Simulation summary

## AsNaZn (P4/nmm, No. 129)
r²SCAN results
average self-force constant of Na: 31 N/m
average self-force constant of Zn: 72 N/m
average self-force constant of As: 103 N/m

## SrTaNO2 (Pmc21), +2% uniaxial strain along [010]
PBEsol results
strong optical absorption onset E_onset at 10 μm⁻¹: 2.644 eV
R at 589 nm: 22.82 %
refractive index at a wavelength of 589 nm: 2.796
extinction coefficient at 589 nm: 0.285
refractive index at a wavelength of 193 nm: 1.696